DFT results

* Zn4SnSiO8 (I-4, no. 82): LDA unit cell volume 325.6 Å³, number of formula units Z 2
* Ba2Al2ThO7 (C2/c, no. 15): r²SCAN unit cell volume (48 atoms) 751.7 Å³
* Ca2RhSi3 (P6/mmm, no. 191): r²SCAN unit cell volume 246.2 Å³, number of formula units Z 2
* Sr4MoCr3O12 (P4/mmm): PBE+U unit cell volume 244.2 Å³, number of atoms in the cell 20, volume per atom 12.21 Å³
* Hg4S3 (C2): HSE06+D3 unit cell volume (Z = 2) 329.8 Å³
* Ba3ZrNb2O9 (P-3m1, no. 164): HSE06 unit cell volume 209.7 Å³, number of formula units Z 1, volume per atom 13.98 Å³
* BaSrZrTiO6 (Pmm2, no. 25): vdW-DF-C09 unit cell volume (10 atoms) 134.2 Å³, volume per atom 13.42 Å³
* ZrTaFe2 (P4/mmm, no. 123): HSE06 (remark: doubtful) unit cell volume 66.84 Å³, number of atoms in the cell 4
* Bi24ScGa7O48 (Cm): r2SCANh unit cell volume 2517 Å³, number of atoms in the cell 160
* RuPt (R-3m, no. 166): PBEsol unit cell volume (hexagonal axes, Z = 3) 84.90 Å³, volume per atom 14.15 Å³
* HgCd3S4 (R3m, no. 160): Stillinger-Weber (force field) unit cell volume (hexagonal axes, 24 atoms) 597.8 Å³
* MgCo2O3 (Immm, no. 71): r2SCAN+U unit cell volume 114.5 Å³, number of formula units Z 2